DFT results

When BaSrNCl (R-3m) is calculated with r²SCAN+rVV10, the hole mass (in the ab plane) is 5.4 m_e and the hole mass (along c) is 36 m_e.
When Pa2O2SeS2 (R-3m) is calculated with r²SCAN+rVV10, the hole mass (in the ab plane) is 0.49 m_e and the hole mass (along c) is 9.1 m_e.
We ran r²SCAN+rVV10 on Rb4Cu2BiAs (Amm2) and found that its hole mass (along c) is 0.78 m_e, its hole mass (along a) is 0.85 m_e and its hole mass (along b) is 21 m_e.
When HgGa2Se2S2 (C2) is calculated with r²SCAN+rVV10, the hole mass (at 13° from c) is 0.40 m_e, the hole mass (along b) is 0.85 m_e and the hole mass (at 13° from the normal to the bc plane) is 0.95 m_e.
We ran DFT-r2SCAN on TlAgMgF6 (P42nm) and found that its hole mass (in the ab plane) is 3.1 m_e.
We ran DFT-r2SCAN on CaMg(TeO3)2 (C2/c) and found that its hole mass (at 18° from [10−1]) is 1.4 m_e, its hole mass (along b) is 2.6 m_e and its hole mass (at 5° from [101]) is 3.8 m_e.
When SrAg3F6 (Cmmm) is calculated with DFT-r2SCAN, the hole mass (along a) is 3.6 m_e, the hole mass (along b) is 13 m_e and the hole mass (along c) is 41 m_e.
When MnP3O9 (Cc) is calculated with r²SCAN+U, the hole mass (at 18° from [10−1]) is 8.3 m_e and the hole mass (at 9° from [101]) is 28 m_e.
When Mn2InCr3Se8 (R-3m) is calculated with DFT-r2SCAN, the hole mass (in the ab plane) is 1.4 m_e and the hole mass (along c) is 1.2 m_e.
When CuGa2Te3I (Cm) is calculated with r²SCAN+rVV10, the hole mass (along b) is 0.21 m_e, the hole mass (at 4° from the normal to the ab plane) is 1.0 m_e and the hole mass (at 4° from a) is 18 m_e.
When Cs3Li2PuBr9 (P-3m1) is calculated with r²SCAN+rVV10, the hole mass (in the ab plane) is 1.6 m_e and the hole mass (along c) is 32 m_e.
When Na2CuSbS3 (P21/c) is calculated with DFT-r2SCAN, the hole mass (along a) is 0.54 m_e, the hole mass (along b) is 3.8 m_e and the hole mass (normal to the ab plane) is 12 m_e.